Calculated properties

1. Ga2O8Si2Sr (No. 14), point defect F_O, 4e site (0.27, 0.64, 0.01): r2SCAN with HSE06 band edges full width at half maximum of the emission band at room temperature for hole capture at charge -1 0.96 eV
2. ordered Ga0.5Al0.5F3 (No. 12): DFT-r2SCAN elastic shear modulus 56 GPa, elastic modulus 122 GPa
3. Li2PaS6Y2 (No. 12): DFT-r2SCAN electric field gradient Vzz at Li 0.023 ×10²¹ V/m², quadrupole asymmetry parameter for lithium 0.36, magnitude of the Li quadrupole coupling constant 0.023 MHz, highest nuclear quadrupole resonance frequency of lithium 0.012 MHz, electric field gradient Vzz at Y 3.11 ×10²¹ V/m², quadrupole asymmetry parameter for yttrium 0.29
4. Cs2Cr2Te3 (P-1): DFT-HSE06 calculated Eg 1.55 eV
5. Zn2SiO5 (Imm2), at 300 K: DFT-r2SCAN lattice thermal conductivity along the a axis within a single 100 nm grain 2.3 W/(m·K), lattice contribution to the thermal conductivity along b within one grain of size 100 nm 2.7 W/(m·K), intragrain lattice thermal conductivity along c for a grain size of 100 nm 2.5 W/(m·K)
6. AgGaTe2 (P-4m2): r2SCAN + SOC (remark: The undoped crystal's own electrons and holes change the coefficient by 10 μV/K or more up to 10¹⁹ per cm³ at 300 K, up to 10¹⁹ at 600 K and up to 10²⁰ at 900 K, and the second set's often at heavier doping and lower temperature too. Those values, of which some even have their sign reversed, hang on the gap, and on giving electrons and holes the same relaxation time. r2SCAN usually makes a gap too narrow. HSE06 gives these bands a gap of 0.31 eV) intrinsic Seebeck coefficient at room temperature -87 uV/K, intrinsic Seebeck coefficient at 600 K -100 uV/K, intrinsic Seebeck coefficient at 900 K -88 uV/K
7. Li2In2SiSe6 (Cc): r2SCAN+rVV10 E above hull 0.0 meV atom⁻¹, cohesive energy 3.58 eV atom⁻¹, volumetric mass density 4.47 g cm⁻³; vs observed: density 4.489 g/cm³ (monoclinic, from X-ray cell)
8. KSbSe2 (No. 2): HSEsol calculated minimum vertical gap between the valence and conduction bands 2.05 eV
9. YPuTe2 (R-3m): DFT-HSE06 calculated Eg 0.00 eV
10. ErAu2 on AlGaN2(0001): DFT-r2SCAN interface energy per unit area 1.15 J m-2
11. Te4Ti (No. 124): DFT-r2SCAN ħω_p,a 1.9 eV, plasma energy along the c axis 2.0 eV
12. Fe4Pt5 (No. 139): DFT-r2SCAN ⟨q_Bader⟩(Fe) 0.66 e, ⟨q_Bader⟩(Pt) -0.53 e
13. Ti2MoAl (Fm-3m): DFT-r2SCAN elastic shear modulus 52.8 GPa, elastic modulus 143 GPa, Poisson ratio 0.35, volumetric mass density 5.72 g cm⁻³, B 158 GPa, universal anisotropy index A^U 0.03
14. Ce2CuKS4 (No. 63): DFT-r2SCAN maximum spin moment within an atomic sphere 1.00 μ_B, energy of the lowest competing magnetic order relative to the lowest altermagnetic order -0.4 meV per magnetic atom
15. hcp titanium (No. 194), interstitial hydrogen diffusion: DFT-r2SCAN 3D migration barrier 0.55 eV
16. ordered BaZnGe0.5Si0.5 (No. 99): DFT-r2SCAN (remark: metallic, and in good metals electrons carry most of the heat) Pugh ratio (K/G) 1.38, longitudinal acoustic velocity 3.53 km/s, shear sound velocity 2.14 km/s, mean acoustic wave velocity 2.37 km/s, T_Debye 238 K, κph,min 0.49 W/(m·K)
17. V3CP (Cmcm), dilute Si solute: DFT-r2SCAN (remark: it replaces P; with a chemical potential of -1.99 eV for the replaced atom) heat of solution ΔH_sol from the pure element -1.11 eV
18. C2CaO6Sn (No. 148): DFT-r2SCAN stiffness coefficient c15 -2.7 GPa
19. spinel Cr2Se4Zn: DFT-r2SCAN mean force-constant self-term for Zn 90 N/m, mean force-constant self-term for Cr 175 N/m, mean force-constant self-term for Se 139 N/m
20. rock-salt sodium iodide (100)/cubic potassium chloride (100) heterojunction: r2SCAN+rVV10 with HSE06 band edges VBM of the film relative to the substrate 2.29 eV, CBM of the film relative to the substrate 0.167 eV
21. LuInN2 (I41/amd): DFT-PBEsol (remark: doubtful) average ε∞ 9.511, average lattice thermal conductivity at room temperature 10.92 W/(m·K), lattice thermal conductivity κ⊥ (normal to c) at room temperature 10.46 W/(m·K), c-axis κ_lat at room temperature 11.85 W/(m·K), Tr(κL)/3 at room temperature with zero isotopic mass variance 10.93 W/(m·K), orientationally averaged refractive index in the long-wavelength limit 3.084
22. AlMoO3 (No. 11), 600 K: r2SCAN+U median group velocity vg of the heat carriers in the direction of maximum thermal conductivity 3.0 km/s, median phonon scattering time for heat-carrying modes in the direction of best heat conduction 7.0 ps
23. AgMgSc (No. 62): DFT-r2SCAN unscreened Drude ħω_p 3.16 eV, lowest of the three principal unscreened plasma energies 2.65 eV, position of the lowest plasmon resonance 11.58 eV, Q_LSP (−ε′/ε″) at 633 nm 0.94, fraction of incident sunlight absorbed by an opaque specimen 34 %, VLT (10 nm film) 39 %
24. Sr2CaS3 (P-3m1), holes: HSE06 + SOC maximum power factor per unit relaxation time (PF/τ) for Seebeck magnitudes ≥ 100 μV/K at room temperature 8.4 ×10¹⁰ W/(m K² s)